First-principles data

Calculations on cesium nickel fluoride (Cs4Ni3F10) (Cmce, No. 64) with r2SCAN+DMFT at 600 K yield a magnetic ions' share of the states at the poorer edge of that gap of 77 %.